When TiNb2Te6 (space group C2/m, no. 12) is calculated with r²SCAN+rVV10, the volume is 27.2 Å3/atom.

We ran r²SCAN+D4 on HfTi4Se10 (space group C2/m) and found that its volume is 23.0 Å3/atom.